| Formula | Symmetry | System | Theory | Remark | Result |
|---|---|---|---|---|---|
| BeLi2Te2 | I-42d, no. 122 | - | r2SCAN meta-GGA | - | theoretical smallest direct band-gap energy Eg,dir 2.57 eV |
| Bi7Ta3O18 | P1 | O vacancy, site 1a at 0.32 0.47 0.93, in the growth that favours it most | r²SCAN with HSE06 band edges | further charges may be stable | ΔHf (EF = E_VBM + Eg/2) 0.21 eV |